Sc6Ag5Ga in Cmmm, orthorhombic by r2SCAN -> N_3d(EF) of Sc in states/(eV·Sc atom) 0.90, N_4d(EF) of Ag in states/(eV·Ag atom) 0.068, N_4s(EF) of Ga in states/(eV·Ga atom) 0.018, N_4p(EF) of Ga in states/(eV·Ga atom) 0.40
CaFeNiSi2 in I-4m2, tetragonal by r2SCAN -> stiffness coefficient c11 184 GPa, stiffness coefficient c12 37.2 GPa, stiffness coefficient c13 68.8 GPa, stiffness coefficient c33 155 GPa, stiffness coefficient c44 73.0 GPa, stiffness coefficient c66 52.2 GPa
MnGeBr4 in C2/m, monoclinic by r2SCAN+U+rVV10 -> average Bader charge of Mn 1.35 e, average Bader charge of Ge 1.00 e, average Bader charge of Br -0.59 e
AlP in P4_2/mnm, tetragonal by HSE06 -> calculated bandgap energy 2.52 eV [lab value: AlP (F-43m): band gap = 2.52 eV (0 K, indirect)]
ZrTa2AlC2 in P6_3/mmc, hexagonal by r2SCAN -> reflectivity for light of wavelength 450 nm 47 %, reflectivity for light of wavelength 550 nm 49 %, reflectivity for light of wavelength 633 nm 51 %, reflectivity for light of wavelength 650 nm 53 %
CdC6O4Cl2·3H2O in C2/c, monoclinic by r2SCAN+SOC (remark: The undoped crystal's own electrons and holes change the coefficient by 10 μV/K or more up to 10¹⁸ per cm³ at 900 K, and the second set's often at heavier doping and lower temperature too. Those values hang on the gap, and on giving electrons and holes the same relaxation time. r2SCAN usually makes a gap too narrow. HSE06 gives these bands a gap of 2.11 eV; The holes are so heavy that they may hop rather than move in bands, which the calculation assumes) -> intrinsic electrical conductivity divided by the relaxation time at 900 K 0.0015 ×10¹⁸ per Ω m s
SnGe3 in P3m1, -3% uniaxial strain along [11-20], other dimensions held by r2SCAN+D3(BJ) -> DOS within ~0.2 eV of EF 0.056 states/eV per atom
BiScS3 in R3c, rhombohedral by r2SCAN -> Sc quadrupolar coupling constant CQ (absolute value) 1.77 MHz, position of the highest-frequency peak in the scandium NQR spectrum 0.380 MHz, Vzz(S) 6.17 ×10²¹ V/m², electric field gradient asymmetry η at the sulfur nucleus 0.31, S quadrupolar coupling constant CQ (absolute value) 10.3 MHz, position of the highest-frequency peak in the sulfur NQR spectrum 5.26 MHz